When NbIr3 [P6_3/mmc] is calculated with SCAN (remark: doubtful: it includes the strain energy of another functional's geometry), the E_f is -0.7 eV atom⁻¹.

We ran r2SCAN+rVV10 on SmDyNCl3 [C2/m] and found that its E_f is -2.5 eV atom⁻¹.

We ran r2SCAN-L on MgNi2Si2 [Cmcm] (remark: doubtful: it includes the strain energy of another functional's geometry) and found that its E_f is -0.4 eV atom⁻¹.

When LaGaGe2 [P-3m1] is calculated with r²SCAN, the E_f is -0.6 eV atom⁻¹.

We ran r2SCAN+rVV10 on C14H13ClO4 [P-1] and found that its E_f is -0.3 eV atom⁻¹.

When thallium acetylacetonate [Iba2] is calculated with r2SCAN+rVV10, the E_f is -0.4 eV atom⁻¹.

When Ti3Ta3Pt2 [R32] is calculated with r²SCAN, the E_f is -0.6 eV atom⁻¹.

We ran r²SCAN on Rb2PbZnF6 [Fm-3m] and found that its E_f is -2.7 eV atom⁻¹.

When bismuth niobate [Cmcm] is calculated with r²SCAN, the E_f is -2.2 eV atom⁻¹.

When Ta5Pd2 [I4/mmm] is calculated with PET-OMat-S (machine-learned potential), the E_f is -0.2 eV atom⁻¹.

We ran GGA-PBEsol on LaFeCuAl5 [Imm2] and found that its E_f is -0.4 eV atom⁻¹.

We ran r2SCAN+rVV10 on ZrPd2 [P6_222] and found that its E_f is -0.7 eV atom⁻¹.

We ran r²SCAN on CuAu8 [I4/mmm] and found that its E_f is 0.0 eV atom⁻¹.

When EuAl2Si2O8 [P-3c1] is calculated with r²SCAN, the E_f is -3.2 eV atom⁻¹.

When CrMo2C2 [R-3m] is calculated with r2SCAN+rVV10, the E_f is 0.0 eV atom⁻¹.

We ran r²SCAN on NaLiCdGe [Pnma] and found that its E_f is -0.3 eV atom⁻¹.

We ran r²SCAN on Pd2ZnAl3 [P4/mmm] and found that its E_f is -0.6 eV atom⁻¹.

We ran r²SCAN on Co3Ni [Cmmm] and found that its E_f is 0.0 eV atom⁻¹.

When Hf4Fe2In3Sn2 [P2/m] is calculated with r²SCAN, the E_f is -0.2 eV atom⁻¹.

We ran SOGGA11 on chalcopyrite CuBSe2 [I-42d] and found that its E_f is -0.1 eV atom⁻¹.

When a chemically disordered alloy of Zr3Si0.75As0.25 [P4_2/n] is calculated with r²SCAN, the E_f is -0.7 eV atom⁻¹.

We ran r2SCAN+rVV10 on C10H5ClO3 [P-1] and found that its E_f is -0.2 eV atom⁻¹.

When Ca8Pd2Sb [C2/m] is calculated with r²SCAN, the E_f is -0.5 eV atom⁻¹.

We ran r2SCAN+rVV10 on NaAgCeCl6 [P-31c] and found that its E_f is -1.9 eV atom⁻¹.

We ran r²SCAN on HfTa5Nb6 [Immm] and found that its E_f is 0.0 eV atom⁻¹.

When U4TiO4Se4 [C2/m] is calculated with r²SCAN, the E_f is -2.6 eV atom⁻¹.

We ran r²SCAN on a chemically disordered alloy of YxSc1−xVO4 (x = 0.35) [I4_1/a] and found that its E_f is -3.2 eV atom⁻¹.

When Ti2Sn3O10 [P2_1] is calculated with r²SCAN, the E_f is -2.4 eV atom⁻¹.

We ran revPBE+D3 on BiMg2VO6 [Pnma] and found that its E_f is -2.2 eV atom⁻¹.

When Ti3WCu2 [P4/mmm] is calculated with BLYP, the E_f is -0.1 eV atom⁻¹.

When CaLaAsTe [R3m] is calculated with rev-vdW-DF2 (remark: doubtful: it includes the strain energy of another functional's geometry), the E_f is -1.6 eV atom⁻¹.

We ran PET-OMat-S (machine-learned potential) on La3RuGa [Fmmm] and found that its E_f is -0.4 eV atom⁻¹.